Computed values

Calculations on Zn2GeS4 (space group I-42m) (at 300 K) with r²SCAN yield a cubic force at classical thermal amplitudes (% of harmonic) of 17, a % of heat-carrying phonon scattering from 4ph processes of 10 and a 100 × κ_C/(κ_P + κ_C) of 1.

Calculations on CuMg14AlO16 (space group P4/mmm) (at 300 K) with r²SCAN yield a cubic force at classical thermal amplitudes (% of harmonic) of 13 and a % of heat-carrying phonon scattering from 4ph processes of 9.

With r²SCAN, we obtain for Ca2MnAlSe5 (space group Cmc21) (at a temperature of 300 K) a cubic force at classical thermal amplitudes (% of harmonic) of 21, a % of heat-carrying phonon scattering from 4ph processes of 11 and a 100 × κ_C/(κ_P + κ_C) of 22.

With r²SCAN, we obtain for MgIn2F8 (space group C2/m) (at 300 K) a cubic force at classical thermal amplitudes (% of harmonic) of 19, a % of heat-carrying phonon scattering from 4ph processes of 11 and a 100 × κ_C/(κ_P + κ_C) of 10.

Calculations on Mn7Pd9 (space group I4/mmm) (at a temperature of 300 K) with r²SCAN yield a cubic force at classical thermal amplitudes (% of harmonic) of 18 and a % of heat-carrying phonon scattering from 4ph processes of 7.

Calculations on BaSrTa2O7 (space group Immm) (at a temperature of 300 K) with r²SCAN yield a cubic force at classical thermal amplitudes (% of harmonic) of 14, a % of heat-carrying phonon scattering from 4ph processes of 7 and a 100 × κ_C/(κ_P + κ_C) of 13.

Calculations on Ba2Sr2P2O (space group I4/mmm) (at a temperature of 300 K) with r2SCAN+rVV10 yield a cubic force at classical thermal amplitudes (% of harmonic) of 17, a % of heat-carrying phonon scattering from 4ph processes of 21 and a 100 × κ_C/(κ_P + κ_C) of 10.

Calculations on Ba2MgSeO6 (space group Fm-3m) (at 300 K) with r²SCAN yield a cubic force at classical thermal amplitudes (% of harmonic) of 13, a % of heat-carrying phonon scattering from 4ph processes of 7 and a 100 × κ_C/(κ_P + κ_C) of 3.

Calculations on TiVO4 (space group Cm) (at a temperature of 600 K) with r2SCAN+U yield a cubic force at classical thermal amplitudes (% of harmonic) of 20, a % of heat-carrying phonon scattering from 4ph processes of 12 and a 100 × κ_C/(κ_P + κ_C) of 13.

With r²SCAN, we obtain for D8m W5Si3 (at a temperature of 300 K) a cubic force at classical thermal amplitudes (% of harmonic) of 11, a % of heat-carrying phonon scattering from 4ph processes of 5 and a 100 × κ_C/(κ_P + κ_C) of 3.

With r²SCAN, we obtain for Y2ZrS5 (space group Pnma) (at 600 K) a cubic force at classical thermal amplitudes (% of harmonic) of 22, a % of heat-carrying phonon scattering from 4ph processes of 6 and a 100 × κ_C/(κ_P + κ_C) of 23.

Calculations on AgGeF6 (space group P-1) (at 300 K) with r²SCAN yield a cubic force at classical thermal amplitudes (% of harmonic) of 18, a % of heat-carrying phonon scattering from 4ph processes of 21 and a 100 × κ_C/(κ_P + κ_C) of 9.

Calculations on Ca3MgMnO6 (space group R-3c) (at a temperature of 600 K) with r2SCAN+U yield a cubic force at classical thermal amplitudes (% of harmonic) of 19, a % of heat-carrying phonon scattering from 4ph processes of 12 and a 100 × κ_C/(κ_P + κ_C) of 24.

Calculations on NiCu3 (space group Pm-3m) (at a temperature of 600 K) with r²SCAN yield a cubic force at classical thermal amplitudes (% of harmonic) of 25, a % of heat-carrying phonon scattering from 4ph processes of 23 and a 100 × κ_C/(κ_P + κ_C) of 5.

Calculations on Ca3SnH2 (space group Cmcm) (at 600 K) with r²SCAN yield a cubic force at classical thermal amplitudes (% of harmonic) of 27, a % of heat-carrying phonon scattering from 4ph processes of 19 and a 100 × κ_C/(κ_P + κ_C) of 20.

With r²SCAN, we obtain for Sr3InRhO6 (space group R-3c) (at a temperature of 300 K) a cubic force at classical thermal amplitudes (% of harmonic) of 15, a % of heat-carrying phonon scattering from 4ph processes of 4 and a 100 × κ_C/(κ_P + κ_C) of 8.